DFT results

crystal & space group & case & method & result \\
\hline
SnZnCu$_2$S$_4$ & I$\bar{4}$, no. 82 & under uniaxial strain of +3% in the [001] direction, other dimensions fixed & HSE12s & theoretical smallest direct gap 1.702 eV; strain energy E$_s$ 5.280 meV atom⁻¹; uniaxial stress σ (positive in tension) 2.756 GPa \\
FeSbTe & P2$_1$/c, no. 14 & uniaxial strain ∥ [100]: +0.75% & r2SCAN meta-GGA & hole conductivity effective mass (directional harmonic mean) 0.707 m₀; strain energy E$_s$ 0.732 meV atom⁻¹; uniaxial stress σ (positive in tension) 1.526 GPa \\
Sn$_2$Rb$_2$SbP & P3m1, no. 156 & - & r2SCAN+rVV10 & in-plane (ab) electron effective mass 0.21 m₀; electron effective mass along c 0.90 m₀ \\
PoCl$_2$ & P4/mmm, no. 123 & Pmmm prior to relaxation & DFT-LDA & elastic stiffness coefficient c$_{13}$ 38.82 GPa; elastic stiffness coefficient c$_{33}$ 91.18 GPa; elastic stiffness coefficient c$_{44}$ 1.00 GPa; energy per atom referenced to the P4/mmm structure 2.01 meV atom⁻¹; Hill-averaged Poisson ratio 0.416 \\
HfAgGe$_2$O$_7$ & C2, no. 5 & - & r2SCAN meta-GGA & ΔE$_{hull}$ 65 meV atom⁻¹; crystal binding energy relative to isolated atoms 5.35 eV/atom; crystallographic density D$_x$ 6.22 g cm⁻³; formation enthalpy with spin-orbit coupling -2.001 eV/atom \\
IrNiSr$_3$O$_6$ & R$\bar{3}$c, no. 167 & - & HSE06 hybrid DFT & hole effective mass along the heaviest direction 3.4 m₀; m$_{dh}$* 1.4 m₀; effective density of states for holes at room temperature 4.4e+19 cm^-3 \\
CuCrP$_2$O$_8$ & P2$_1$/m, no. 11 & T/K = 600 & r2SCAN+U & phononic part of the thermal conductivity for heat flow along the crystallographic a axis 3.7 W m-1 K-1; b-direction phonon thermal conductivity k$_{ph}$ 4.0 W m-1 K-1; LTC along the c-axis 4.0 W m-1 K-1 \\
SrRaAs$_6$ & Cm, no. 8 & - & r2SCAN+rVV10 & mean Bader effective charge Q$_B$ of Ra 1.36 e; mean Bader effective charge Q$_B$ of Sr 1.46 e; mean Bader effective charge Q$_B$ of As -0.47 e \\